DFT results

| Crystal | Space group | Functional | net spin moment [μB/atom] |
|---|---|---|---|
| Pt3Ni2Al | Cmmm | vdW-DF-cx | 0.19 |
| Pd₁₃Ge₂ | C2/m, no. 12 | r²SCAN | 0.00 |
| Ni2TiIn | Fm-3m | r²SCAN | 0.00 |
| Mg₅Mo₄Re₂O₂₄ | P1̄, no. 2 | r²SCAN | 0.00 |
| GaRhF₆ | R32, no. 155 | r²SCAN | 0.00 |
| CoGa2VTe6 | P-3m1 | r²SCAN+rVV10 | 0.00 |
| Heusler Pd₂HfIn | - | revTPSS | 0.00 |
| GaV₂O₆ | Cm, no. 8 | r²SCAN+U | 0.11 |